DFT results

Crystal	Symmetry	Functional	Remark	Result
PrAu2Si2	I4/mmm	DFT-PBEsol	other calculations of this phase find no net moment	magnetic moment 2.1 μB per formula unit
Au2CoSn	Fm-3m	DFT-HSE06	not the ground state; doubtful	magnetic moment 2.19 μB per formula unit
triclinic cupric selenite (CuSeO3)	#2	LDA+U	not the ground state	magnetic moment 1.00 μB/formula unit
hexagonal AcPtSn	#189	DFT-r2SCAN	-	magnetic moment per formula unit 0.00 μB
orthorhombic nickel(II) selenate (NiSeO4)	#63	PBE+U	-	magnetic moment 0.00 μB/formula unit
NaZnN	Cmme	DFT-r2SCAN	-	magnetic moment per formula unit 0.00 μB
tetragonal Ti2CoCu	#139	DFT-PBEsol	-	total magnetic moment per formula unit 0.46 μB
cubic NiCo2	#227	DFT-PBEsol	-	total magnetic moment 4.05 μB/formula unit
Ta2BeB6	P6/mmm	DFT-r2SCAN	-	total magnetic moment 0.00 μB/formula unit
monoclinic Co5AgPd	#11	DFT-PBE	another spin order may be lower	magnetic moment 8.85 μB/formula unit
tetragonal CsIn2Al2Sb3Te2	#115	r²SCAN+rVV10	-	magnetic moment 0.00 μB/formula unit
triclinic Ag23Hg(CO4)(AsO4)7	#1	DFT-r2SCAN	-	total magnetic moment 0.00 μB/formula unit
Zr3SnO8	I-42m	r²SCAN+rVV10	-	magnetic moment 0.00 μB per formula unit
cubic MnRhCoSi	#216	HISS	-	total spin moment per formula unit 5.25 μB
B2 RuGa	Pm-3m	PBE0	-	net moment per formula unit 0.00 μB
trigonal Hg3AsS4Cl	#159	r²SCAN+rVV10	-	total spin moment 0.00 μB per formula unit
monoclinic Li2SnS3	#12	DFT-PBE	-	total magnetic moment per formula unit 0.00 μB
rhombohedral Dy4Se3	#166	r²SCAN+rVV10	4f moments left out	net magnetic moment 0.00 μB per formula unit
orthorhombic LaScSe3	#63	rev-vdW-DF2	-	total spin moment per formula unit 0.00 μB
tetragonal AgZnCrF6	#102	PBE+U	another spin order may be lower	total magnetic moment 3.00 μB/formula unit
orthorhombic Sc6Ga5Sb	#65	DFT-r2SCAN	-	total magnetic moment per formula unit 0.00 μB
triclinic Lu3GeV7WO24	#1	DFT-HSE06	-	total magnetic moment per formula unit 0.00 μB
Ta4MoC4	I4/m	DFT-r2SCAN	-	net moment per formula unit 0.00 μB
rhombohedral BaSc2FeO6	#148	DFT-PBEsol	another spin order may be lower	total magnetic moment per formula unit 2.0 μB